Calculated properties

compound	space group	case	theory	remark	result
ZrSnGe	Cmcm	-	r2SCAN	-	convex hull distance ΔE_hull 99 meV per atom; cohesive energy of the solid 4.76 eV/atom; Fermi-level density of states 0.25 per eV per atom; unenhanced Sommerfeld coefficient γ 1.80 mJ/(mol K²); mass per unit volume 7.59 g/cm³; formation energy with SOC -0.486 eV/atom
Ni6Ir2Ge	P-1	-	r2SCAN	-	convex hull distance ΔE_hull 62 meV per atom; cohesive energy of the solid 5.17 eV/atom; Fermi-level density of states 1.06 per eV per atom; unenhanced Sommerfeld coefficient γ 22.41 mJ/(mol K²); mass per unit volume 12.71 g/cm³; formation energy with SOC -0.062 eV/atom
MoCr4Al	F-43m	uniaxial [110] strain of +1.5%, laterally clamped	PBEsol+DMFT	-	linear specific heat coefficient γ 11.046 mJ/(mol K²)
LaNi	Cmcm	-	r2SCAN	-	molar heat capacity at constant volume at 50 K 29.8 J/(mol K); molar heat capacity at constant volume at 100 K 43.2 J/(mol K); molar heat capacity at constant volume at 200 K 48.0 J/(mol K); molar heat capacity at constant volume at 298 K 49.0 J/(mol K); molar heat capacity at constant volume at 600 K 49.6 J/(mol K); molar heat capacity at constant volume at 1000 K 49.8 J/(mol K)
amorphous As16S84	-	-	r²SCAN+rVV10	a learned potential made the glass	vibrational entropy at 300 K 4.01 k_B per atom; zero-point vibrational energy 41.1 meV per atom
Sc8Fe2Pd	C2/m	-	r2SCAN	-	convex hull distance ΔE_hull 156 meV per atom; cohesive energy of the solid 4.22 eV/atom; Fermi-level density of states 0.68 per eV per atom; unenhanced Sommerfeld coefficient γ 17.7 mJ/(mol K²); mass per unit volume 4.18 g/cm³
MnNiAs	Pnma	-	r2SCAN	-	convex hull distance ΔE_hull 17 meV per atom; cohesive energy of the solid 3.98 eV/atom; Fermi-level density of states 0.24 per eV per atom; unenhanced Sommerfeld coefficient γ 1.71 mJ/(mol K²); mass per unit volume 7.53 g/cm³
Ir3B2	Imma	-	r2SCAN	-	convex hull distance ΔE_hull 2 meV per atom; cohesive energy of the solid 6.99 eV/atom; Fermi-level density of states 0.30 per eV per atom; unenhanced Sommerfeld coefficient γ 3.55 mJ/(mol K²); mass per unit volume 16.97 g/cm³; formation energy with SOC -0.216 eV/atom
Gd2Cr3O12	C2/c	-	harmonic phonons (r²SCAN, with PBEsol+U's Born charges)	-	upper bound over lower bound of the lowest forbidden phonon frequency range (DFT-r2SCAN, 1 if there is none) 1.14; E_ZPE (r2SCAN) 75.1 meV per atom; r²SCAN-calculated S_vib at 298 K 343 J/(mol K); CV(298 K) from r2SCAN harmonic phonons 306 J/(mol K)
Sr7LaFe8O24	Pm-3m	-	r²SCAN+U	-	convex hull distance ΔE_hull 0.0 meV per atom; Fermi-level density of states 0.09 per eV per atom; unenhanced Sommerfeld coefficient γ 8.0 mJ/(mol K²); mass per unit volume 5.71 g/cm³
Nb5Te4	I4/m	-	PBEsol+DMFT	-	linear specific heat coefficient γ 15.039 mJ/(mol K²)
SrLaPdPt	Amm2	-	r2SCAN	-	convex hull distance ΔE_hull 18 meV per atom; cohesive energy of the solid 4.80 eV/atom; Fermi-level density of states 0.56 per eV per atom; unenhanced Sommerfeld coefficient γ 5.32 mJ/(mol K²); mass per unit volume 8.40 g/cm³; formation energy with SOC -0.895 eV/atom